First-principles data

Calculations on BaMgGe in P63/mmc with r2SCAN meta-GGA yield a me* in the ab plane of 0.18 m_e and a me* along c of 0.92 m_e.

With r2SCAN meta-GGA, we obtain for Pr₂SiO₄(CN₂) in P-1 an electron effective mass me* at 19° from a of 1.1 m_e, a me* at 21° from [1−1−1] of 1.6 m_e and a me* at 20° from [01−1] of 2.4 m_e.

Calculations on SrGd₂Co₂O₇ in P2₁ with r²SCAN+U yield an electron effective mass along a of 7.7 m_e and an electron effective mass me* along the b direction of 8.9 m_e.

With r²SCAN+rVV10, we obtain for Ba₂HOAt in C2/m an electron effective mass in a direction tilted 8 degrees from the c axis of 0.64 m_e, an electron effective mass at 8° from the normal to the bc plane of 2.4 m_e and an electron effective mass me* along the b direction of 2.6 m_e.